Computed values

Task: estimate the DFT (r2SCAN) result for In₃Zn₅La₂ (Ibam).
Answer: cell volume 879.6 Å³, number of formula units Z 4 and volume per atom 21.99 Å³

Q: What does DFT (r2SCAN) give for YLiS₂ (I4₁/amd)?
A: The unit cell volume is 328.1 Å³ and the number of atoms in the cell is 16.

Task: estimate the PET-OMat-S (machine-learned potential) result for SnCu₂Pd (P-6m2).
Answer: unit cell volume 68.89 Å³, number of atoms in the cell 4 and volume per atom 17.22 Å³

Task: estimate the DFT (PBE) result for Ta₂TiSi₆ (C222).
Answer: conventional cell volume (Z = 2) 259.7 Å³ and volume per atom 14.43 Å³

Task: estimate the PET-MAD-S 1.6 (machine-learned potential) result for Mo₂Nb (I4/mmm).
Answer: unit cell volume 98.81 Å³ and number of formula units Z 2

Q: What does DFT (PBEsol) give for InCu₂Ni₂Pd (P3m1)?
A: The unit cell volume is 77.68 Å³ and the number of formula units Z is 1.

Q: What does DFT (r2SCAN) give for NiTeSe (P3m1)?
A: The volume of the unit cell is 62.25 Å³ and the number of atoms in the cell is 3.

Task: estimate the HSEsol result for PdAg₂S₂ (Cmc2₁).
Answer: unit cell volume 366.0 Å³ and number of formula units Z 4

Q: What does DFT (r2SCAN) give for CuAl6 (Cmcm)?
A: The conventional cell volume (28 atoms) is 438.8 Å³.

Q: What does PBE+D3(BJ) give for WSSe (P-3m1)?
A: The volume of the unit cell is 111.4 Å³ and the number of atoms in the cell is 6.

Q: What does r2SCAN+SOC give for AlPt₃ (I4/mcm)?
A: The volume of the unit cell (Z = 4) is 235.4 Å³.

Task: estimate the PET-OMAD-S (machine-learned potential) result for LuGaSn2 (P4/nmm).
Answer: cell volume 179.5 Å³ and number of atoms in the cell 8

Q: What does r2SCAN+rVV10 give for C4H8N10O2 (P-1)?
A: The unit cell volume is 428.2 Å³ and the number of atoms in the cell is 48.

Task: estimate the DFT (PBEsol) result for Ga₂CuHf₆ (P-62m).
Answer: cell volume V 171.4 Å³ and number of formula units Z 1

Q: What does DFT (PBEsol) give for Al₅Ti₄Ta (P4/mmm)?
A: The volume of the unit cell is 158.9 Å³ and the number of atoms in the cell is 10.

Q: What does rev-vdW-DF2 give for Sn₃NbS₂Se₆ (P3m1)?
A: The volume of the unit cell (12 atoms) is 292.7 Å³.

Task: estimate the r2SCAN+rVV10 result for Tl₂TeI₆ (P2₁/c).
Answer: unit cell volume 721.4 Å³ and number of atoms in the cell 18

Task: estimate the r2SCAN+rVV10 result for TaNi2Al (Fm-3m).
Answer: unit cell volume (Z = 4) 208.1 Å³ and volume per atom 13.00 Å³

Q: What does PET-MAD-S 1.6 (machine-learned potential) give for Li₂PbPBi (P4mm)?
A: The volume of the unit cell (5 atoms) is 123.3 Å³.

Task: estimate the DFT (r2SCAN) result for Mn₂RuC₆N₆ (P-31m).
Answer: cell volume 211.8 Å³ and number of formula units Z 1

Task: estimate the PBE0 result for CaBaLi₃PN₄ (P2₁).
Answer: conventional cell volume (Z = 2) 261.8 Å³

Task: estimate the r2SCAN+U result for MnPbF₆ (R-3).
Answer: volume of the unit cell (hexagonal axes) 349.7 Å³ and number of formula units Z 3

Task: estimate the DFT (r2SCAN) result for Zn4SnSiO8 (I-4).
Answer: cell volume (28 atoms) 345.3 Å³

Q: What does optPBE-vdW give for TaCr2C2 (R-3m)?
A: The unit cell volume (hexagonal axes, 15 atoms) is 160.5 Å³.